Computed values

intermetallic Ti2Ag (I4/mmm) was studied in DFT-r2SCAN, where its total spin moment per formula unit equals 0.00 μB.

Within DFT-HSE06, CuAu2PO4 (P1) is found to have a total spin moment per formula unit of 0.00 μB.

Within DFT-r2SCAN, Be7C2N2 (Pmma) is found to have a total spin moment per formula unit of 0.00 μB.

ScRh4Ge2 (P42/mnm) was studied in DFT-r2SCAN, where its total spin moment per formula unit equals 0.00 μB.

Cd2BiVO6 (cadmium bismuth vanadium oxide) (Cmc21) was studied in PBE+U, where its total spin moment per formula unit equals 0.00 μB.

CeSeF (P63/mmc) was studied in DFT-r2SCAN (remark: another spin order may be lower), where its total spin moment per formula unit equals 1.00 μB.

LiFeP (lithium iron phosphide) (P4/nmm) was studied in DFT-r2SCAN, where its total spin moment per formula unit equals 0.00 μB.

MgGeN2 (I-42d) was studied in DFT-HSE06, where its total spin moment per formula unit equals 0.00 μB.

Within DFT-r2SCAN, Co4AlSi3 (R3) (remark: the magnetic order is undecided) is found to have a total spin moment per formula unit of 0.00 μB.

Within DFT-PBEsol, ZnSc8Hf6N15 (C2/m) is found to have a total spin moment per formula unit of 0.00 μB.

LaMgSi (lanthanum magnesium silicide) (Pnma) was studied in DFT-r2SCAN, where its total spin moment per formula unit equals 0.00 μB.

Within DFT-PBE, AgAlI4 (silver aluminum iodide) (I-4) is found to have a total spin moment per formula unit of 0.00 μB.

intermetallic Mn3Fe9NiPt2 (Cm) was studied in DFT-r2SCAN (remark: another spin order may be lower), where its total spin moment per formula unit equals 38.00 μB.

CaPbAl4Si4O16 (P-3) was studied in r²SCAN+rVV10, where its total spin moment per formula unit equals 0.00 μB.

Within r²SCAN+rVV10, intermetallic Ni4Pd (I4/mmm) is found to have a total spin moment per formula unit of 3.2 μB.

Within PBE+U, InV3O8 (indium vanadium oxide) (Pnnm) (remark: another spin order may be lower) is found to have a total spin moment per formula unit of 2.00 μB.

Within SCAN, hexagonal Sc3In (P63/mmc) is found to have a total spin moment per formula unit of 1.73 μB.

Re2Si (rhenium silicide) (Pbam) was studied in DFT-r2SCAN, where its total spin moment per formula unit equals 0.00 μB.

intermetallic ZrFe4Pd (F-43m) was studied in WC, where its total spin moment per formula unit equals 8.44 μB.

Within r²SCAN+rVV10, LaNBr (C2/m) is found to have a total spin moment per formula unit of 0.00 μB.

Ti3VO6 (titanium vanadium oxide) (Pc) was studied in DFT-r2SCAN, where its total spin moment per formula unit equals 0.00 μB.

Within DFT-HSE06, Li3TaS4 (lithium tantalum sulfide) (P-43m) is found to have a total spin moment per formula unit of 0.00 μB.

Tl2Mg2(SO4)3 (P213) was studied in DFT-HSE06, where its total spin moment per formula unit equals 0.00 μB.

Within rVV10, V4Nb2MoWTe16 (Amm2) (remark: another spin order may be lower) is found to have a total spin moment per formula unit of 3.62 μB.

Within DFT-r2SCAN, Sr3RuRh5P6 (strontium ruthenium rhodium phosphide) (C2) is found to have a total spin moment per formula unit of 0.00 μB.

Pd3CuS (palladium copper sulfide) (Cc) was studied in DFT-r2SCAN, where its total spin moment per formula unit equals 0.00 μB.

Within DFT-r2SCAN, intermetallic Ti3CuZn2 (P4/mmm) is found to have a total spin moment per formula unit of 0.00 μB.

Mn4FeIr3 (I4/mmm) was studied in DFT-PBEsol (remark: another spin order may be lower), where its total spin moment per formula unit equals 14.74 μB.

Within DFT-r2SCAN, Ag2MgCl4 (silver magnesium chloride) (Cmmm) is found to have a total spin moment per formula unit of 0.00 μB.

Mo2Ni3Si (P63/mmc) was studied in DFT-r2SCAN (remark: the magnetic order is undecided), where its total spin moment per formula unit equals 0.00 μB.

H-type lanthanum pyrosilicate (P-1) was studied in SCAN, where its total spin moment per formula unit equals 0.00 μB.

Within DFT-HSE06, Ag2CuSbS4 (Pmn21) is found to have a total spin moment per formula unit of 0.00 μB.